Computed values

With r²SCAN, we obtain for Zn3IrCa in #129 a V/N of 19 Å³ per atom.

Calculations on PuU3K4O12 in #12 with r2SCAN+U yield a K 3p orbital occupancy per atom of 6.0, a potassium 3p band centre (filled states only, valence band top at zero) of -12.97 eV, a U 6d orbital occupancy per atom of 1.6, a uranium 6d band centre (filled states only, valence band top at zero) of -3.92 eV, a U 5f orbital occupancy per atom of 2.5 and a uranium 5f band centre (filled states only, valence band top at zero) of -2.02 eV.

Calculations on TiH2S in #160 with r²SCAN yield a V/N of 9 Å³ per atom.

Calculations on MoCu3La4O12 in #11 with r2SCAN+U yield a La 5d orbital occupancy per atom of 1.1, a lanthanum 5d band centre (filled states only, valence band top at zero) of -2.61 eV, a La 4f orbital occupancy per atom of 0.2, a lanthanum 4f band centre (filled states only, valence band top at zero) of -1.41 eV, a Cu 3d orbital occupancy per atom of 9.2 and a copper 3d band centre (filled states only, valence band top at zero) of -3.30 eV.